Simulation summary

- ZrBiF₇ (Cmcm, no. 63): r2SCAN unit cell volume 675.0 Å³, number of formula units Z 4
- PtPb₂S₆ (C2/m, no. 12): rVV10 unit-cell volume 400.7 Å³, number of formula units Z 2
- HfY₂O₅ (Pnma, no. 62): HSE06 conventional cell volume 437.1 Å³, number of atoms in the cell 32, volume per atom 13.66 Å³
- ordered Zr₀.₅Ti₀.₅Si (Pmn2₁, no. 31): PET-OMAD-S (machine-learned potential) unit cell volume (8 atoms) 127.2 Å³
- CoFeSi₄ (P4/mmm, no. 123): r2SCAN cell volume V 75.73 Å³, number of formula units Z 1, volume per atom 12.62 Å³
- Pb₂Se₃S (Fmm2, no. 42): LDA volume of the conventional unit cell 607.5 Å³, number of formula units Z 4
- W₈LiSi₁₆N₃₂ (Cm, no. 8): r2SCAN volume of the conventional unit cell (Z = 2) 1240 Å³, volume per atom 10.88 Å³
- SrCoO3 (P63/mmc): r2SCAN volume of the conventional unit cell 117.2 Å³, number of formula units Z 2
- Sn₄Au₂Pd (R-3m, no. 166): HSE06 cell volume V (hexagonal axes, Z = 3) 482.1 Å³
- MgTe (Pm-3n): HSEsol volume of the conventional unit cell 492.8 Å³, number of formula units Z 6
- DyNiSb (F-43m): rVV10 unit-cell volume (Z = 4) 262.1 Å³
- NiSi₂ (Fm-3m, no. 225): LDA unit-cell volume 154.2 Å³, number of formula units Z 4
- SrAu3Ag2 (P6/mmm): r2SCAN unit cell volume (Z = 1) 128.0 Å³
- BaLaF5 (C2/c): SevenNet-l3i5 (machine-learned potential) cell volume (28 atoms) 480.0 Å³, volume per atom 17.14 Å³
- CsAu (I41md): r2SCAN volume of the conventional unit cell 371.8 Å³, number of formula units Z 4, volume per atom 46.47 Å³
- PbCs₂GeI₆ (Fm-3m, no. 225): r2SCAN+rVV10 volume of the unit cell 1788 Å³, number of atoms in the cell 40
- NbTaLa₂O₈ (P2, no. 3): PBEsol unit cell volume 162.4 Å³, number of formula units Z 1
- Bi2Fe4O9 (Pbam): PBE0 cell volume V 409.8 Å³, number of atoms in the cell 30
- Ba2IrScO6 (Fm-3m): PET-OMat-S (machine-learned potential) unit-cell volume 557.3 Å³, number of formula units Z 4
- Y₃Sc₅N₈ (P4mm, no. 99): SG4 unit cell volume (16 atoms) 198.8 Å³
- BiYOSe₂ (P4/nmm, no. 129): r2SCAN+D4 cell volume V 234.4 Å³, number of formula units Z 2, volume per atom 23.44 Å³
- ordered Ge₀.₇₅Sn₀.₂₅Se₀.₅Te₀.₅ (Pmmm, no. 47): PBEsol cell volume V (8 atoms) 199.8 Å³, volume per atom 24.98 Å³
- Y₂CaO₄ (Fd-3m, no. 227): r2SCAN cell volume 884.8 Å³, number of formula units Z 8
- Ru2TiGe (Fm-3m): B3LYP volume of the conventional unit cell 225.9 Å³, number of formula units Z 4, volume per atom 14.12 Å³